First-principles data

We ran r²SCAN on orthorhombic MnCuNaTe2 (Fdd2) and found that its highest magnetic moment on any atom is 4.25 Bohr magnetons, its net magnetization is 0.00 T and its magnetic energy difference ΔE = E_other − E_FM (lowest-energy other order) is -76 meV per magnetic atom.

When tetragonal NiF3 (I41/a) is calculated with r2SCAN+U, the highest magnetic moment on any atom is 0.99 Bohr magnetons, the net magnetization is 0.19 T and the magnetic energy difference ΔE = E_other − E_FM (lowest-energy other order) is 18 meV per magnetic atom.

We ran r²SCAN on rhombohedral Al3CuCo3Fe (R-3m) and found that its highest magnetic moment on any atom is 2.87 Bohr magnetons, its net magnetization is 0.72 T, its abs((N_↑ − N_↓)/(N_↑ + N_↓)) at E_F is 1 % and its magnetic energy difference ΔE = E_other − E_FM (lowest-energy other order) is 36 meV per magnetic atom.

We ran r2SCAN+rVV10 on VNi2Sb3 (Cmcm) and found that its highest magnetic moment on any atom is 1.97 Bohr magnetons, its net magnetization is 0.00 T, its abs((N_↑ − N_↓)/(N_↑ + N_↓)) at E_F is 0.0 % and its magnetic energy difference ΔE = E_other − E_FM (lowest-energy other order) is -228.9 meV per magnetic atom.

When hexagonal GaPtTi (P63/mmc) is calculated with r²SCAN, the highest magnetic moment on any atom is 0.44 Bohr magnetons, the net magnetization is 0.00 T, the abs((N_↑ − N_↓)/(N_↑ + N_↓)) at E_F is 0.0 % and the magnetic energy difference ΔE = E_other − E_FM (lowest-energy other order) is -3 meV per magnetic atom.

We ran r2SCAN+U on tetragonal Co2NiMg2O5 (I4/mmm) and found that its highest magnetic moment on any atom is 2.58 Bohr magnetons, its net magnetization is 0.00 T and its magnetic energy difference ΔE = E_other − E_FM (lowest-energy other order) is -86 meV per magnetic atom.

When orthorhombic TaTiO4 (Cmmm) is calculated with GGA-PBE, the highest magnetic moment on any atom is 0.41 Bohr magnetons, the net magnetization is 0.13 T, the abs((N_↑ − N_↓)/(N_↑ + N_↓)) at E_F is 67 % and the magnetic energy difference ΔE = E_other − E_FM (lowest-energy other order) is 9 meV per magnetic atom.

When orthorhombic Pt2UGd (Amm2) is calculated with r²SCAN, the highest magnetic moment on any atom is 7.05 Bohr magnetons, the net magnetization is 0.00 T, the abs((N_↑ − N_↓)/(N_↑ + N_↓)) at E_F is 0.0 % and the magnetic energy difference ΔE = E_other − E_FM (lowest-energy other order) is -14 meV per magnetic atom.

When Mn2GeRuO6 (R3) is calculated with r2SCAN+U, the highest magnetic moment on any atom is 4.09 Bohr magnetons, the net magnetization is 0.87 T and the magnetic energy difference ΔE = E_other − E_FM (lowest-energy other order) is 12 meV per magnetic atom.

We ran r2SCAN+U on triclinic CrCaF4 (P-1) and found that its highest magnetic moment on any atom is 3.04 Bohr magnetons, its net magnetization is 0.00 T and its magnetic energy difference ΔE = E_other − E_FM (lowest-energy other order) is -21.9 meV per magnetic atom.

We ran r2SCAN+U on monoclinic Co5Li2O8 (C2/m) and found that its highest magnetic moment on any atom is 2.58 Bohr magnetons, its net magnetization is 0.00 T and its magnetic energy difference ΔE = E_other − E_FM (lowest-energy other order) is -7 meV per magnetic atom.

We ran r2SCAN+U on tetragonal MnF (I4/mmm) and found that its highest magnetic moment on any atom is 4.32 Bohr magnetons, its net magnetization is 0.00 T and its magnetic energy difference ΔE = E_other − E_FM (lowest-energy other order) is -137 meV per magnetic atom.

When KMn2CrO6 (Cmcm) is calculated with r2SCAN+U (remark: the magnetic order is undecided), the highest magnetic moment on any atom is 2.74 Bohr magnetons, the net magnetization is 0.76 T and the magnetic energy difference ΔE = E_other − E_FM (lowest-energy other order) is 0.0 meV per magnetic atom.

We ran r2SCAN+rVV10 on monoclinic MnCuF4 (C2/m) and found that its highest magnetic moment on any atom is 4.06 Bohr magnetons, its net magnetization is 0.65 T and its magnetic energy difference ΔE = E_other − E_FM (lowest-energy other order) is 17 meV per magnetic atom.

We ran r2SCAN+U on orthorhombic FeCs3O4 (P212121) (remark: the magnetic order is undecided) and found that its highest magnetic moment on any atom is 2.35 Bohr magnetons, its net magnetization is 0.20 T and its magnetic energy difference ΔE = E_other − E_FM (lowest-energy other order) is 0.0 meV per magnetic atom.

When tetragonal BiCoU2Sb3 (P-4m2) is calculated with r2SCAN+rVV10, the highest magnetic moment on any atom is 2.32 Bohr magnetons, the net magnetization is 0.00 T and the abs((N_↑ − N_↓)/(N_↑ + N_↓)) at E_F is 0.0 %.